[r²SCAN] tetragonal MgPd5Te (P4/mmm, no. 123): density of states at the Fermi level = 0.31 per eV per atom
[r²SCAN] (30-1) monoclinic Lu12Zr11PO41N surface (Cm, no. 8): surface energy per unit area = 1.22 J m-2
[r²SCAN] trigonal Ba3AgSb2O9 (P-3m1, no. 164): modulus of rigidity = 50.7 GPa, modulus of elasticity = 135 GPa, Poisson's ratio ν = 0.33, calculated density = 6.98 g/cm³, B = 131 GPa, elastic anisotropy (universal index) = 0.98
[r2SCAN+U] monoclinic Sr6Mn2RuO12 (C2/m, no. 12): volume dependence of the magnetic moment, ∂ln m/∂ln V = 0.42, B = 130 GPa
[HSEsol] orpiment (arsenic(III) sulfide): Debye temperature = 203 K [experimental value: As2S3 (amorphous): Debye temperature = 171 K (from elastic constants, sound velocities)]
[r2SCAN+U+rVV10 shifted to the HSE06 gap] triclinic LiV2F10·2H2O (P1, no. 1): computed excess of the optical onset over the energy gap = 0.10 eV, direct-transition absorption onset at α = 10 × 10⁴ cm⁻¹ = 5.50 eV, coefficient of direct absorption for 589 nm light = 1.3 per μm, ideal solar cell efficiency for a 0.5 μm thick absorber with direct absorption only = 5.1 %
[PBEsol] tetragonal Cu2InAlS4 (I-42m, no. 121): volume per atom = 19.4 Å³/atom
[r2SCAN+rVV10] orthorhombic La2Te2S (Cmc2_1, no. 36) (remark: without LO-TO splitting): maximum zone-center phonon frequency (no LO-TO splitting) = 258 cm⁻¹
[HSE06] a-Al28.57Mg14.29O57.14 (at.%), boron substituting for aluminum (BAl) (remark: this method missed its lab check; a learned potential made the glass; only 3 of 6 sites gave a value): standard deviation over sites of the vertical charge transition level above the VBM, charge -1 to 0 = 0.23 eV
[HSE06] rhombohedral TaNbCo3Cu (R3m, no. 160): lowest ω_opt(Γ) (< 0 if imaginary) = -52.07 cm⁻¹
[r2SCAN+D3(BJ)] triclinic C16H12N2O8PtS4 (P-1, no. 2), at p = 8 GPa: lowest ω_opt(Γ) (< 0 if imaginary) = 80.37 cm⁻¹
[r2SCAN+rVV10 with HSE06 band edges] orthorhombic PNF2 (Cmc2_1, no. 36), lithium interstitial (Li(i)), at the allowed chemical potentials that minimize its formation energy (remark: further charges may be stable): formation energy for E_F in the middle of the band gap = 2.79 eV
[r2SCAN+rVV10] orthorhombic LuSCl (Pmmn, no. 59): formation enthalpy = -2.47 eV atom⁻¹
[SevenNet-l3i5 (machine-learned potential)] rhombohedral La2SnN (R-3m, no. 166): lowest ω_opt(Γ) (< 0 if imaginary) = 70.55 cm⁻¹
[r²SCAN] orthorhombic Ti4SiC2 (Cmcm, no. 63): ε_2^inter(3 eV) = 17, ε_2^inter(5 eV) = 11
[r2SCAN+rVV10] trigonal Hf2SeS3 (P-3m1, no. 164): bulk modulus K = 37 GPa
[r2SCAN+rVV10] (110) tetragonal Cs2HgSnTe4 surface (I-42m, no. 121): surface energy per unit area = 0.27 J m-2
[r²SCAN] tetragonal Fe4CoPd15 (P4/mmm, no. 123): plasma frequency = 5.34 eV, root-mean-square Fermi velocity = 5.37 ×10⁵ m/s, bulk resistivity × electron mean free path = 12.5 ×10⁻¹⁶ Ω m², minimum plasma frequency = 5.29 eV, largest principal value of ω_p = 5.37 eV, best-axis ρλ = 11.8 ×10⁻¹⁶ Ω m²
[r2SCAN+rVV10] M-antimony(III) oxyfluoride: mean Bader atomic volume of antimony = 19.6 Å³, mean Bader atomic volume of oxygen = 13.5 Å³, mean Bader atomic volume of fluorine = 15.2 Å³
[r²SCAN] BeP2 (P41212) (remark: signs depend on the cell's orientation): r41 Pockels coefficient = -0.04 pm/V
[r²SCAN] tetragonal HfRhCu2 (I4/mmm, no. 139): formation enthalpy = -0.48 eV atom⁻¹
[r2SCAN+rVV10] vacancy-ordered double perovskite Cs2HfBr6 (Fm-3m): computed minimum direct band gap with spin-orbit coupling = 3.45 eV
[r²SCAN] tetragonal Cs2In7Bi (P-4m2, no. 115): volume-normalized absorption cross section of a small nanosphere in water (400–700 nm) = 18 μm²/μm³, volume-normalized absorption cross section of a small nanosphere in water (700–1350 nm) = 5.8 μm²/μm³
[r2SCAN+rVV10 with HSE06 band edges] cubic ZnS(100)/tetragonal AlInAs2(001) [zincblende (100)]: VBO (ZnS − AlInAs2) = -1.01 eV, CBO (ZnS − AlInAs2) = 1.00 eV